First-principles data

Task: estimate the r2SCAN meta-GGA result for Nd2Sn2O7 (space group Fd-3m).
Answer: vibrational contribution to the free energy at 50 K 62 meV/atom, vibrational contribution to the free energy at 100 K 61 meV/atom, vibrational contribution to the free energy at 200 K 51 meV/atom, vibrational contribution to the free energy at 298 K 33 meV/atom, vibrational contribution to the free energy at 600 K -57 meV/atom and vibrational contribution to the free energy at 1000 K -233 meV/atom

Q: What does r2SCAN+rVV10 give for CuHg2GaSe4 (space group I-42m, #121)?
A: The vibrational contribution to the free energy at 50 K is 22 meV/atom, the vibrational contribution to the free energy at 100 K is 14 meV/atom, the vibrational contribution to the free energy at 200 K is -14 meV/atom, the vibrational contribution to the free energy at 298 K is -54 meV/atom, the vibrational contribution to the free energy at 600 K is -219 meV/atom and the vibrational contribution to the free energy at 1000 K is -497 meV/atom.

Task: estimate the r2SCAN meta-GGA result for Co4SnS8 (space group F-43m, #216).
Answer: vibrational contribution to the free energy at 50 K 49 meV/atom, vibrational contribution to the free energy at 100 K 47 meV/atom, vibrational contribution to the free energy at 200 K 36 meV/atom, vibrational contribution to the free energy at 298 K 17 meV/atom, vibrational contribution to the free energy at 600 K -83 meV/atom and vibrational contribution to the free energy at 1000 K -274 meV/atom

Task: estimate the r2SCAN+rVV10 result for SiAsS (space group P-1, #2).
Answer: vibrational contribution to the free energy at 50 K 47 meV/atom, vibrational contribution to the free energy at 100 K 44 meV/atom, vibrational contribution to the free energy at 200 K 29 meV/atom, vibrational contribution to the free energy at 298 K 5 meV/atom, vibrational contribution to the free energy at 600 K -108 meV/atom and vibrational contribution to the free energy at 1000 K -316 meV/atom

Q: What does r2SCAN meta-GGA give for BaPtGeO6 (space group P312, #149)?
A: The vibrational contribution to the free energy at 50 K is 65 meV/atom, the vibrational contribution to the free energy at 100 K is 63 meV/atom, the vibrational contribution to the free energy at 200 K is 52 meV/atom, the vibrational contribution to the free energy at 298 K is 34 meV/atom, the vibrational contribution to the free energy at 600 K is -58 meV/atom and the vibrational contribution to the free energy at 1000 K is -236 meV/atom.

Q: What does r2SCAN+rVV10 give for ZnWO4 (space group C2/c, #15)?
A: The vibrational contribution to the free energy at 50 K is 71 meV/atom, the vibrational contribution to the free energy at 100 K is 69 meV/atom, the vibrational contribution to the free energy at 200 K is 59 meV/atom, the vibrational contribution to the free energy at 298 K is 42 meV/atom, the vibrational contribution to the free energy at 600 K is -46 meV/atom and the vibrational contribution to the free energy at 1000 K is -218 meV/atom.

Task: estimate the r2SCAN meta-GGA result for Ca2MgTeO6 (space group P21/c, #14).
Answer: vibrational contribution to the free energy at 50 K 68 meV/atom, vibrational contribution to the free energy at 100 K 67 meV/atom, vibrational contribution to the free energy at 200 K 60 meV/atom, vibrational contribution to the free energy at 298 K 45 meV/atom, vibrational contribution to the free energy at 600 K -36 meV/atom and vibrational contribution to the free energy at 1000 K -199 meV/atom

Task: estimate the r2SCAN+rVV10 result for Rb2Pt3S4 (space group Fmmm, #69).
Answer: vibrational contribution to the free energy at 50 K 31 meV/atom, vibrational contribution to the free energy at 100 K 25 meV/atom, vibrational contribution to the free energy at 200 K 2 meV/atom, vibrational contribution to the free energy at 298 K -31 meV/atom, vibrational contribution to the free energy at 600 K -176 meV/atom and vibrational contribution to the free energy at 1000 K -427 meV/atom

Q: What does r2SCAN meta-GGA give for Gd2O2Te (space group I4/mmm, #139)?
A: The vibrational contribution to the free energy at 50 K is 43 meV/atom, the vibrational contribution to the free energy at 100 K is 39 meV/atom, the vibrational contribution to the free energy at 200 K is 21 meV/atom, the vibrational contribution to the free energy at 298 K is -7 meV/atom, the vibrational contribution to the free energy at 600 K is -130 meV/atom and the vibrational contribution to the free energy at 1000 K is -353 meV/atom.

Q: What does r2SCAN+rVV10 give for LiBaBi (space group P63/mmc, #194)?
A: The vibrational contribution to the free energy at 50 K is 24 meV/atom, the vibrational contribution to the free energy at 100 K is 17 meV/atom, the vibrational contribution to the free energy at 200 K is -11 meV/atom, the vibrational contribution to the free energy at 298 K is -50 meV/atom, the vibrational contribution to the free energy at 600 K is -213 meV/atom and the vibrational contribution to the free energy at 1000 K is -489 meV/atom.

Q: What does r2SCAN+U give for AgNi(SO4)2 (space group P-1)?
A: The vibrational contribution to the free energy at 50 K is 88 meV/atom, the vibrational contribution to the free energy at 100 K is 86 meV/atom, the vibrational contribution to the free energy at 200 K is 76 meV/atom, the vibrational contribution to the free energy at 298 K is 59 meV/atom, the vibrational contribution to the free energy at 600 K is -23 meV/atom and the vibrational contribution to the free energy at 1000 K is -184 meV/atom.

Task: estimate the r2SCAN meta-GGA result for LiGaCl4 (space group P21/c, #14).
Answer: vibrational contribution to the free energy at 50 K 32 meV/atom, vibrational contribution to the free energy at 100 K 27 meV/atom, vibrational contribution to the free energy at 200 K 5 meV/atom, vibrational contribution to the free energy at 298 K -27 meV/atom, vibrational contribution to the free energy at 600 K -167 meV/atom and vibrational contribution to the free energy at 1000 K -413 meV/atom

Q: What does r2SCAN meta-GGA give for La3Ru (space group Pnma)?
A: The vibrational contribution to the free energy at 50 K is 12 meV/atom, the vibrational contribution to the free energy at 100 K is 2 meV/atom, the vibrational contribution to the free energy at 200 K is -35 meV/atom, the vibrational contribution to the free energy at 298 K is -83 meV/atom, the vibrational contribution to the free energy at 600 K is -277 meV/atom and the vibrational contribution to the free energy at 1000 K is -594 meV/atom.

Q: What does r2SCAN meta-GGA give for Zr6FeTe2 (space group P-62m, #189)?
A: The vibrational contribution to the free energy at 50 K is 27 meV/atom, the vibrational contribution to the free energy at 100 K is 23 meV/atom, the vibrational contribution to the free energy at 200 K is 3 meV/atom, the vibrational contribution to the free energy at 298 K is -29 meV/atom, the vibrational contribution to the free energy at 600 K is -169 meV/atom and the vibrational contribution to the free energy at 1000 K is -414 meV/atom.

Task: estimate the r2SCAN meta-GGA result for Na2C3O2 (space group C2/c, #15).
Answer: vibrational contribution to the free energy at 50 K 93 meV/atom, vibrational contribution to the free energy at 100 K 91 meV/atom, vibrational contribution to the free energy at 200 K 80 meV/atom, vibrational contribution to the free energy at 298 K 62 meV/atom, vibrational contribution to the free energy at 600 K -27 meV/atom and vibrational contribution to the free energy at 1000 K -196 meV/atom

Task: estimate the r2SCAN meta-GGA result for Li2WO4-IV (space group C2/c).
Answer: vibrational contribution to the free energy at 50 K 73 meV/atom, vibrational contribution to the free energy at 100 K 72 meV/atom, vibrational contribution to the free energy at 200 K 64 meV/atom, vibrational contribution to the free energy at 298 K 49 meV/atom, vibrational contribution to the free energy at 600 K -31 meV/atom and vibrational contribution to the free energy at 1000 K -191 meV/atom

Task: estimate the r2SCAN+rVV10 result for HgAsP (space group P3m1, #156).
Answer: vibrational contribution to the free energy at 50 K 25 meV/atom, vibrational contribution to the free energy at 100 K 15 meV/atom, vibrational contribution to the free energy at 200 K -18 meV/atom, vibrational contribution to the free energy at 298 K -62 meV/atom, vibrational contribution to the free energy at 600 K -238 meV/atom and vibrational contribution to the free energy at 1000 K -530 meV/atom

Q: What does r2SCAN+rVV10 give for Cs3SbS4 (space group Pnma, #62)?
A: The vibrational contribution to the free energy at 50 K is 24 meV/atom, the vibrational contribution to the free energy at 100 K is 16 meV/atom, the vibrational contribution to the free energy at 200 K is -14 meV/atom, the vibrational contribution to the free energy at 298 K is -54 meV/atom, the vibrational contribution to the free energy at 600 K is -221 meV/atom and the vibrational contribution to the free energy at 1000 K is -501 meV/atom.

Task: estimate the r2SCAN meta-GGA result for cubic VN.
Answer: vibrational contribution to the free energy at 50 K 67 meV/atom, vibrational contribution to the free energy at 100 K 67 meV/atom, vibrational contribution to the free energy at 200 K 59 meV/atom, vibrational contribution to the free energy at 298 K 45 meV/atom, vibrational contribution to the free energy at 600 K -35 meV/atom and vibrational contribution to the free energy at 1000 K -196 meV/atom

Q: What does r2SCAN meta-GGA give for KGa(SeO3)2 (space group Pnma, #62)?
A: The vibrational contribution to the free energy at 50 K is 65 meV/atom, the vibrational contribution to the free energy at 100 K is 63 meV/atom, the vibrational contribution to the free energy at 200 K is 51 meV/atom, the vibrational contribution to the free energy at 298 K is 32 meV/atom, the vibrational contribution to the free energy at 600 K is -62 meV/atom and the vibrational contribution to the free energy at 1000 K is -243 meV/atom.

Q: What does r2SCAN meta-GGA give for Mn2As (space group P4/nmm, #129)?
A: The vibrational contribution to the free energy at 50 K is 29 meV/atom, the vibrational contribution to the free energy at 100 K is 25 meV/atom, the vibrational contribution to the free energy at 200 K is 6 meV/atom, the vibrational contribution to the free energy at 298 K is -24 meV/atom, the vibrational contribution to the free energy at 600 K is -160 meV/atom and the vibrational contribution to the free energy at 1000 K is -400 meV/atom.

Q: What does r2SCAN meta-GGA give for SrB2O4 (space group Pbcn, #60)?
A: The vibrational contribution to the free energy at 50 K is 107 meV/atom, the vibrational contribution to the free energy at 100 K is 105 meV/atom, the vibrational contribution to the free energy at 200 K is 97 meV/atom, the vibrational contribution to the free energy at 298 K is 82 meV/atom, the vibrational contribution to the free energy at 600 K is 10 meV/atom and the vibrational contribution to the free energy at 1000 K is -136 meV/atom.

Task: estimate the r2SCAN meta-GGA result for Sc2(CN2)3 (space group R-3c).
Answer: vibrational contribution to the free energy at 50 K 112 meV/atom, vibrational contribution to the free energy at 100 K 111 meV/atom, vibrational contribution to the free energy at 200 K 104 meV/atom, vibrational contribution to the free energy at 298 K 91 meV/atom, vibrational contribution to the free energy at 600 K 21 meV/atom and vibrational contribution to the free energy at 1000 K -121 meV/atom

Q: What does r2SCAN meta-GGA give for Ti2GeC MAX phase (space group P63/mmc)?
A: The vibrational contribution to the free energy at 50 K is 61 meV/atom, the vibrational contribution to the free energy at 100 K is 59 meV/atom, the vibrational contribution to the free energy at 200 K is 49 meV/atom, the vibrational contribution to the free energy at 298 K is 31 meV/atom, the vibrational contribution to the free energy at 600 K is -60 meV/atom and the vibrational contribution to the free energy at 1000 K is -238 meV/atom.